First-principles data

DFT (r2SCAN) predicts that Sc4RuIr3 [I4/mmm] has a cell volume V (Z = 2) of 263.2 Å³.
DFT (r2SCAN) gives Zn2HgCdMg2Te6 [P2, monoclinic] a cell volume V (12 atoms) of 349.5 Å³.
DFT (r2SCAN) predicts that C4VMo7 [P3m1] has a cell volume V (Z = 1) of 147.3 Å³.
optB88-vdW predicts that TaHfSe2Te2 [P-3m1, trigonal] has a cell volume V of 159.0 Å³ and a number of atoms in the cell of 6.
B3LYP predicts that Ti8AlPb7O24 [Cm, monoclinic] has a cell volume V of 1168 Å³ and a number of formula units Z of 2.
r2SCAN+rVV10 gives IrSrSb [Pnma, orthorhombic] a cell volume V of 277.3 Å³ and a number of atoms in the cell of 12.
DFT (r2SCAN) gives PtNaSb [P213, cubic] a cell volume V of 311.0 Å³, a number of formula units Z of 4 and a volume per atom of 25.92 Å³.
DFT-PBE predicts that Ni3LiB2 [P6222, hexagonal] has a cell volume V (Z = 3) of 175.1 Å³.
SevenNet-0 (machine-learned potential) predicts that In3Sc2YSe6 [C2/m, monoclinic] has a cell volume V of 650.4 Å³, a number of atoms in the cell of 24 and a volume per atom of 27.10 Å³.
DFT (r2SCAN) gives Sn6CuPt [R-3, rhombohedral] a cell volume V (hexagonal axes) of 575.5 Å³ and a number of formula units Z of 3.
DFT (r2SCAN) predicts that RuMo [Pmma, orthorhombic] has a cell volume V (Z = 2) of 58.46 Å³ and a volume per atom of 14.61 Å³.
DFT-PBEsol predicts that TiPbO2Te [Pmm2, orthorhombic] has a cell volume V (5 atoms) of 100.4 Å³.
WC predicts that YScN2 [P4/mmm, tetragonal] has a cell volume V of 51.69 Å³ and a number of formula units Z of 1.
DFT (r2SCAN) predicts that CrSbTe [P213, cubic] has a cell volume V of 297.2 Å³ and a number of atoms in the cell of 12.
DFT (r2SCAN) gives SrCaO2 [P4/mmm] a cell volume V of 62.36 Å³ and a number of formula units Z of 1.
r2SCAN+rVV10 gives AuRhBaSb2 [P4/nmm, tetragonal] a cell volume V of 242.9 Å³ and a number of atoms in the cell of 10.
PBEsol0 gives AlGaAsSb [R3m, rhombohedral] a cell volume V (hexagonal axes) of 607.0 Å³, a number of formula units Z of 6 and a volume per atom of 25.29 Å³.
r2SCAN+rVV10 predicts that SrCaCu [Cmcm] has a cell volume V (Z = 4) of 399.0 Å³ and a volume per atom of 33.25 Å³.
AM05 predicts that FeRuZrGe [F-43m, cubic] has a cell volume V of 225.0 Å³ and a number of formula units Z of 4.
r2SCAN+rVV10 gives KSnH3 [Cm] a cell volume V of 200.2 Å³ and a number of atoms in the cell of 10.
DFT (r2SCAN) predicts that Na2MnN2 [Ibam] has a cell volume V (20 atoms) of 259.6 Å³.
DFT (r2SCAN) predicts that ScHfSn [P4/nmm] has a cell volume V of 139.9 Å³ and a number of atoms in the cell of 6.
DFT (r2SCAN) predicts that W2Li2O7 [P-1, triclinic] has a cell volume V (22 atoms) of 272.7 Å³.
r2SCAN+rVV10 gives CuC3N3H5SBr [P21/c] a cell volume V (Z = 4) of 683.2 Å³.